Calculated properties

Within GGA-PBEsol, TaTiSi4 [P2/c] (biaxially strained by +0.75% in the (100) plane) is found to have an average volume per atom of 14.2 Å³ per atom.
A S–vacancy defect pair (S_O–Vac_O) in β-gallium oxide was studied in HSE (remark: S_O–v_O(+6) may not be converged; the host may rearrange around S_O–v_O(+6)), where its magnetic moment (q = +6) equals 0 μ_B.
amorphous (SiO2)0.9(SrO)0.1 was studied in r2SCAN+rVV10 (remark: a learned potential made the glass; this method failed its lab check; its conductivities tend to be low), where its Allen–Feldman thermal conductivity κ_AF at T = 600 K equals 0.996 W m-1 K-1.
HfTi2 [P6/mmm] was studied in r²SCAN, where its total magnetic moment per atom equals 0.00 μ_B/atom.
Within r2SCAN+rVV10, YV6Sn6 [P6/mmm] is found to have a ΔE_f of -0.30 eV per atom.
Within r2SCAN + spin-orbit coupling, holes in Cd3Te2S [P3m1] (remark: The undoped crystal's own electrons and holes change the coefficient by 10 μV/K or more up to 10¹⁸ per cm³ at 600 K and up to 10¹⁹ at 900 K, and the second set's often at heavier doping and lower temperature too. Those values, of which some even have their sign reversed, hang on the gap, and on giving electrons and holes the same relaxation time. r2SCAN usually makes a gap too narrow. HSE06 gives these bands a gap of 0.70 eV) is found to have a S at carrier concentration 1e+18 cm⁻³ and T = 600 K of 248 μV K⁻¹, a S at carrier concentration 1e+19 cm⁻³ and T = 600 K of 286 μV K⁻¹, a S at carrier concentration 1e+20 cm⁻³ and T = 600 K of 116 μV K⁻¹ and a S at carrier concentration 1e+21 cm⁻³ and T = 600 K of 64 μV K⁻¹.
C12H16F6O6 [P21212] was studied in r2SCAN+rVV10, where its electron m* (∥ a) equals 2.0 mₑ.
Within r²SCAN, Hf2MnAu [P4/mmm] is found to have an AFM ordering temperature (T_N) of 1260 K, a magnetic transition temperature (MFA) of 1800 K, a paramagnetic Curie–Weiss temperature of 1610 K, a spin-wave bandwidth of 702 meV and a spin-wave velocity v_sw (maximum) of 46 km s⁻¹.
Within r2SCAN+U, Np3O7F [Cmmm] is found to have an EFG tensor eigenvalue V_zz for F of 6.50 ×10²¹ V/m² and a quadrupole asymmetry parameter for fluorine of 0.26.
TiNbGaN [P-6m2] was studied in r²SCAN, where its nearest-neighbour Ti–N distance equals 2.06 Å, its nearest-neighbour Nb–N distance equals 2.20 Å, its nearest-neighbour Ti–Ga distance equals 2.77 Å and its nearest-neighbour Nb–Ga distance equals 2.82 Å.
Within r2SCAN+rVV10, LiTlY2Cl8 [P2/m] is found to have an electron DOS effective mass of 5.3 mₑ, an electron effective density of states (Nc) at 300 K of 3e+20 cm^-3, an energy separation to the next conduction band of 0.52 eV, an effective hole mass of 1.4 mₑ, a density of states effective mass of holes of 2.5 mₑ and a N_V (300 K) of 1e+20 cm^-3.
Within r2SCAN+U, PbTiO4 [I4_1md] is found to have a compression modulus of 186 GPa.
SrNiSi [P4/nmm] was studied in HSE12s, where its lowest Γ-point phonon frequency excluding acoustic modes (imaginary reported as negative) equals 58.82 cm-1.
CaLaY2 [R-3m] was studied in r²SCAN, where its Ca 3d PDOS at E_F (states/eV/Ca atom) equals 0.58, its La 5d PDOS at E_F (states/eV/La atom) equals 1.02, its La 4f PDOS at E_F (states/eV/La atom) equals 0.15 and its Y 4d PDOS at E_F (states/eV/Y atom) equals 1.38.
Within r²SCAN, Fe2Pd5Au [Pbam] is found to have a density of states within about 0.4 eV of the Fermi energy of 0.747 states/eV per atom, a spin polarization near E_F of -59.12 % and a max. atomic spin moment m_s of 3.490 μ_B.
Within r²SCAN, amorphous Fe82B14Si4 (remark: a learned potential made the glass) is found to have a harmonic heat capacity at 100 K of 0.234 kJ/(kg K), a harmonic heat capacity at 150 K of 0.333 kJ/(kg K), a harmonic heat capacity at 200 K of 0.391 kJ/(kg K), a harmonic heat capacity at 250 K of 0.427 kJ/(kg K), a harmonic heat capacity at 300 K of 0.449 kJ/(kg K) and a harmonic heat capacity at 400 K of 0.475 kJ/(kg K).
AlB2-type VB2 [P6/mmm] was studied in PBEsol+DMFT, where its largest long-lived d-shell local moment in the paramagnetic state equals 0.134 μ_B, its largest instantaneous d-shell magnetic moment equals 1.762 μ_B and its mass enhancement factor equals 1.191.
C26H26Cl4P2W [P-1] was studied in r2SCAN+rVV10, where its centre of gravity of the occupied Cl 3p states with respect to the top of the valence band equals -3.25 eV.
Within HSE, Y2IrNi [P21/m] is found to have a density of states within about 0.2 eV of the Fermi energy of 0.433 states/eV per atom.
Within r2SCAN+rVV10, rhombohedral NiCl2 (0001)/rhombohedral Ba3Nb2O8 (0001) is found to have a separation work of 0.265 J m-2, a closest atomic contact across the interface of 3.53 Å and a dipole potential step across the interface of 0.587 eV.
Within r2SCAN with HSE06 band edges, As vacancy in CdGa4As4Se [R3m] (site 3a at 0 0 0.05, in the growth that favours it most) (remark: further charges may be stable) is found to have a defect formation energy E^f for a mid-gap Fermi level of 2.05 eV.
Within r²SCAN, low-temperature monoclinic barium bismuthate [P2_1/c] is found to have an EFG tensor eigenvalue V_zz for Ba of -6.52 ×10²¹ V/m², a quadrupole asymmetry parameter for barium of 0.37, a Ba quadrupolar coupling constant C_Q (absolute value) of 37.2 MHz and a highest Ba NQR frequency of 19.0 MHz.
Within r²SCAN, barium metaphosphate (BaP2O6) [P2_12_12_1] is found to have a calculated direct band gap of 6.24 eV.
Within r2SCAN+U and HSE06, CoTiV4O12 [C2] is found to have a frequency ω of the strongest infrared-active mode of 767 cm-1, an integrated IR intensity (strongest peak) of 3840 km/mol, a total infrared absorption intensity of 29785 km/mol and a highest LO frequency of the IR-active modes of 993 cm-1.
Hf3O [R-3c] was studied in r²SCAN, where its theoretical density equals 13.36 g/cm³, its energy relative to the most stable decomposition products equals 6 meV/atom, its cohesive energy (E_coh) equals 6.94 eV per atom and its density of states at the Fermi energy equals 0.25 per eV per atom.
Within r2SCAN+rVV10, Cs2K2CdSb2 [R-3m] is found to have an average Bader charge of Cs of 0.69 e, an average Bader charge of K of 0.77 e, an average Bader charge of Cd of -0.19 e and an average Bader charge of Sb of -1.36 e.
C substituting for As (C_As) in chalcopyrite Ga2AsP (growth conditions most conducive to defect formation) was studied in r2SCAN with HSE06 band edges, where its defect formation energy E^f for a mid-gap Fermi level equals 1.31 eV.
amorphous Al91Hf9 oxide was studied in r²SCAN (remark: a learned potential made the glass), where its DC dielectric constant equals 9.666.
The (10-11) surface of BaZn2F6 [P-31m] (ending in F over F and Zn) was studied in r²SCAN, where its Δz of surface F (positive away from the slab center) equals -0.06 Å.
La substituting for Si (La_Si) in zinc-blende GeSi (growth conditions most conducive to defect formation) was studied in r2SCAN with HSE06 band edges, where its defect formation energy E^f for a mid-gap Fermi level equals 3.89 eV.
MgHg2Se3 [Imm2] (temperature: 300, doping: 20) was studied in a constant relaxation time in r2SCAN with spin-orbit coupling, where its Seebeck coefficient at 300 K and a hole concentration of 10²⁰ cm⁻³ in the constant relaxation time approximation equals 143 μV K⁻¹.
An O self-interstitial (O_i) in C-type lutetium pyrosilicate was studied in DD-RSH-CAM, where its (2+/+) double donor level above the valence band equals 1.12 eV, its (2+/+) double donor level below the conduction band equals 7.42 eV, its (+/0) donor level above the valence band equals 2.72 eV, its (+/0) donor level below the conduction band equals 5.82 eV, its (0/-) acceptor level above the valence band equals 4.31 eV and its (0/-) acceptor level below the conduction band equals 4.24 eV.